Simulation summary

Task: estimate the rVV10 result for GeSb [R3m].
Answer: cell volume V (hexagonal axes) 367.0 Å³ and number of atoms in the cell 12

Task: estimate the DFT-HSE06 result for the yttrium iridium germanide Y4Ir7Ge6 [Im-3m].
Answer: cell volume V 578.5 Å³ and number of formula units Z 2